| Formula | Space group | Functional | Result |
|---|---|---|---|
| MoMgRa$_{2}$O$_{6}$ | Fm$\bar{3}$m | r2SCAN | phonon entropy at 50 K 20 J/(mol K); phonon entropy at 100 K 64 J/(mol K); phonon entropy at 200 K 153 J/(mol K); phonon entropy at 298 K 227 J/(mol K); phonon entropy at 600 K 382 J/(mol K); phonon entropy at 1000 K 504 J/(mol K) |
| CaNi4In | F-43m | r2SCAN | E above hull 22 meV atom⁻¹; cohesive energy of the solid 4.02 eV per atom; total density of states (TDOS) at E$_{F}$ 0.59 per eV per atom; unrenormalised electronic heat capacity coefficient 8.34 mJ/(mol K²); mass density 7.62 g/cm³ |